DFT results

* V6Mo5Co (Immm): r2SCAN Drude plasma frequency 5.10 eV, Fermi velocity v$_{F}$ (rms) 4.80 ×10⁵ m/s, ρλ 9.86 ×10⁻¹⁶ Ω m², lowest plasma frequency ω$_{p}$ 4.82 eV, ħω_p (max) 5.56 eV, electrical resistivity times electron mean free path (ρ·λ) for transport along the best axis 8.75 ×10⁻¹⁶ Ω m²
* Al$_{11}$MnSr (C2/m): r2SCAN Drude plasma frequency 4.39 eV, Fermi velocity v$_{F}$ (rms) 5.89 ×10⁵ m/s, ρλ 16.3 ×10⁻¹⁶ Ω m², lowest plasma frequency ω$_{p}$ 2.74 eV, ħω_p (max) 5.06 eV, electrical resistivity times electron mean free path (ρ·λ) for transport along the best axis 12.6 ×10⁻¹⁶ Ω m²
* Au$_{4}$AgLa$_{2}$Si$_{3}$ (P$\bar{4}$m2): r2SCAN Drude plasma frequency 4.15 eV, Fermi velocity v$_{F}$ (rms) 5.10 ×10⁵ m/s, ρλ 18.6 ×10⁻¹⁶ Ω m², lowest plasma frequency ω$_{p}$ 3.51 eV, ħω_p (max) 4.44 eV, electrical resistivity times electron mean free path (ρ·λ) for transport along the best axis 16.4 ×10⁻¹⁶ Ω m²
* ScAgAu2 (Pmmn): r2SCAN Drude plasma frequency 5.25 eV, Fermi velocity v$_{F}$ (rms) 6.60 ×10⁵ m/s, ρλ 12.5 ×10⁻¹⁶ Ω m², lowest plasma frequency ω$_{p}$ 4.47 eV, ħω_p (max) 5.63 eV, electrical resistivity times electron mean free path (ρ·λ) for transport along the best axis 11.0 ×10⁻¹⁶ Ω m²
* GaNiMn$_{6}$N$_{2}$ (Fm$\bar{3}$m): r2SCAN Drude plasma frequency 3.00 eV, Fermi velocity v$_{F}$ (rms) 3.81 ×10⁵ m/s, ρλ 23.1 ×10⁻¹⁶ Ω m², degree of spin polarization of the current 38 %
* NiCoZr$_{4}$P$_{2}$ (Pm): r2SCAN Drude plasma frequency 2.16 eV, Fermi velocity v$_{F}$ (rms) 2.23 ×10⁵ m/s, ρλ 25.4 ×10⁻¹⁶ Ω m², lowest plasma frequency ω$_{p}$ 1.73 eV, ħω_p (max) 2.57 eV, electrical resistivity times electron mean free path (ρ·λ) for transport along the best axis 19.8 ×10⁻¹⁶ Ω m²
* IrPb$_{2}$AgO$_{6}$ (R3): r2SCAN Drude plasma frequency 0.66 eV, Fermi velocity v$_{F}$ (rms) 1.23 ×10⁵ m/s, ρλ 157 ×10⁻¹⁶ Ω m², lowest plasma frequency ω$_{p}$ 0.54 eV, ħω_p (max) 0.71 eV, electrical resistivity times electron mean free path (ρ·λ) for transport along the best axis 138 ×10⁻¹⁶ Ω m²
* Al$_{2}$VNb (P4/mmm): r2SCAN Drude plasma frequency 3.98 eV, Fermi velocity v$_{F}$ (rms) 5.22 ×10⁵ m/s, ρλ 17.5 ×10⁻¹⁶ Ω m², lowest plasma frequency ω$_{p}$ 2.80 eV, ħω_p (max) 5.64 eV, electrical resistivity times electron mean free path (ρ·λ) for transport along the best axis 9.09 ×10⁻¹⁶ Ω m²
* La2Ru3Si (R-3m): r2SCAN Drude plasma frequency 3.39 eV, Fermi velocity v$_{F}$ (rms) 3.51 ×10⁵ m/s, ρλ 17.5 ×10⁻¹⁶ Ω m², lowest plasma frequency ω$_{p}$ 3.36 eV, ħω_p (max) 3.47 eV, electrical resistivity times electron mean free path (ρ·λ) for transport along the best axis 17.5 ×10⁻¹⁶ Ω m²
* InPt$_{4}$Rh (C2/m): r2SCAN Drude plasma frequency 4.38 eV, Fermi velocity v$_{F}$ (rms) 3.29 ×10⁵ m/s, ρλ 9.45 ×10⁻¹⁶ Ω m², lowest plasma frequency ω$_{p}$ 3.62 eV, ħω_p (max) 4.87 eV, electrical resistivity times electron mean free path (ρ·λ) for transport along the best axis 8.04 ×10⁻¹⁶ Ω m²
* Ti2Ni4Al3 (P-3m1): r2SCAN Drude plasma frequency 3.10 eV, Fermi velocity v$_{F}$ (rms) 2.82 ×10⁵ m/s, ρλ 15.7 ×10⁻¹⁶ Ω m², lowest plasma frequency ω$_{p}$ 3.03 eV, ħω_p (max) 3.13 eV, electrical resistivity times electron mean free path (ρ·λ) for transport along the best axis 15.2 ×10⁻¹⁶ Ω m²
* RuMgP (P$\bar{6}$2m): r2SCAN Drude plasma frequency 3.05 eV, Fermi velocity v$_{F}$ (rms) 4.57 ×10⁵ m/s, ρλ 25.8 ×10⁻¹⁶ Ω m², lowest plasma frequency ω$_{p}$ 1.81 eV, ħω_p (max) 4.61 eV, electrical resistivity times electron mean free path (ρ·λ) for transport along the best axis 11.4 ×10⁻¹⁶ Ω m²
* Al$_{6}$ZnAg$_{12}$ (R$\bar{3}$): r2SCAN Drude plasma frequency 5.67 eV, Fermi velocity v$_{F}$ (rms) 9.27 ×10⁵ m/s, ρλ 14.8 ×10⁻¹⁶ Ω m², lowest plasma frequency ω$_{p}$ 5.38 eV, ħω_p (max) 6.21 eV, electrical resistivity times electron mean free path (ρ·λ) for transport along the best axis 12.3 ×10⁻¹⁶ Ω m²
* Rh$_{5}$LaCaAs$_{2}$ (P4/mmm): r2SCAN Drude plasma frequency 3.80 eV, Fermi velocity v$_{F}$ (rms) 4.79 ×10⁵ m/s, ρλ 18.5 ×10⁻¹⁶ Ω m², lowest plasma frequency ω$_{p}$ 3.47 eV, ħω_p (max) 3.96 eV, electrical resistivity times electron mean free path (ρ·λ) for transport along the best axis 16.6 ×10⁻¹⁶ Ω m²
* AuSc$_{2}$N (Cmcm): r2SCAN Drude plasma frequency 2.91 eV, Fermi velocity v$_{F}$ (rms) 2.82 ×10⁵ m/s, ρλ 18.2 ×10⁻¹⁶ Ω m², lowest plasma frequency ω$_{p}$ 1.97 eV, ħω_p (max) 3.42 eV, electrical resistivity times electron mean free path (ρ·λ) for transport along the best axis 14.1 ×10⁻¹⁶ Ω m²
* La6Ge2C (P21/c): r2SCAN Drude plasma frequency 1.05 eV, Fermi velocity v$_{F}$ (rms) 1.65 ×10⁵ m/s, ρλ 82.6 ×10⁻¹⁶ Ω m², lowest plasma frequency ω$_{p}$ 0.93 eV, ħω_p (max) 1.15 eV, electrical resistivity times electron mean free path (ρ·λ) for transport along the best axis 73.6 ×10⁻¹⁶ Ω m²
* C14 Co$_{2}$Nb (P6$_{3}$/mmc): r2SCAN Drude plasma frequency 2.80 eV, Fermi velocity v$_{F}$ (rms) 1.77 ×10⁵ m/s, ρλ 12.8 ×10⁻¹⁶ Ω m², lowest plasma frequency ω$_{p}$ 2.75 eV, ħω_p (max) 2.83 eV, electrical resistivity times electron mean free path (ρ·λ) for transport along the best axis 12.2 ×10⁻¹⁶ Ω m²
* GaIrSc$_{2}$ (P4/mmm): r2SCAN Drude plasma frequency 4.23 eV, Fermi velocity v$_{F}$ (rms) 4.57 ×10⁵ m/s, ρλ 14.0 ×10⁻¹⁶ Ω m², lowest plasma frequency ω$_{p}$ 4.12 eV, ħω_p (max) 4.44 eV, electrical resistivity times electron mean free path (ρ·λ) for transport along the best axis 14.0 ×10⁻¹⁶ Ω m²
* Ir$_{2}$Sc$_{3}$Si$_{4}$ (Pnma): r2SCAN Drude plasma frequency 1.95 eV, Fermi velocity v$_{F}$ (rms) 2.48 ×10⁵ m/s, ρλ 35.6 ×10⁻¹⁶ Ω m², lowest plasma frequency ω$_{p}$ 1.43 eV, ħω_p (max) 2.57 eV, electrical resistivity times electron mean free path (ρ·λ) for transport along the best axis 23.0 ×10⁻¹⁶ Ω m²
* Pd$_{2}$Ni$_{2}$Ti$_{2}$ZrAs$_{4}$ (Pm): r2SCAN Drude plasma frequency 0.87 eV, Fermi velocity v$_{F}$ (rms) 1.97 ×10⁵ m/s, ρλ 134 ×10⁻¹⁶ Ω m², lowest plasma frequency ω$_{p}$ 0.64 eV, ħω_p (max) 1.07 eV, electrical resistivity times electron mean free path (ρ·λ) for transport along the best axis 86.7 ×10⁻¹⁶ Ω m²
* HfCu$_{3}$Te$_{4}$ (P$\bar{4}$3m): r2SCAN+rVV10 Drude plasma frequency 2.57 eV, Fermi velocity v$_{F}$ (rms) 3.16 ×10⁵ m/s, ρλ 24.4 ×10⁻¹⁶ Ω m²
* ZnNi$_{2}$Fe (Cmmm): r2SCAN Drude plasma frequency 6.05 eV, Fermi velocity v$_{F}$ (rms) 6.00 ×10⁵ m/s, ρλ 9.96 ×10⁻¹⁶ Ω m², lowest plasma frequency ω$_{p}$ 5.71 eV, ħω_p (max) 6.58 eV, electrical resistivity times electron mean free path (ρ·λ) for transport along the best axis 8.32 ×10⁻¹⁶ Ω m²
* AlGaZnTa (I$\bar{4}$m2): r2SCAN Drude plasma frequency 4.66 eV, Fermi velocity v$_{F}$ (rms) 6.57 ×10⁵ m/s, ρλ 15.5 ×10⁻¹⁶ Ω m², lowest plasma frequency ω$_{p}$ 4.61 eV, ħω_p (max) 4.76 eV, electrical resistivity times electron mean free path (ρ·λ) for transport along the best axis 14.1 ×10⁻¹⁶ Ω m²
* AuSr$_{2}$Sb$_{2}$ (C2/m): r2SCAN+rVV10 Drude plasma frequency 1.25 eV, Fermi velocity v$_{F}$ (rms) 5.36 ×10⁵ m/s, ρλ 186 ×10⁻¹⁶ Ω m², lowest plasma frequency ω$_{p}$ 0.62 eV, ħω_p (max) 1.67 eV, electrical resistivity times electron mean free path (ρ·λ) for transport along the best axis 114 ×10⁻¹⁶ Ω m²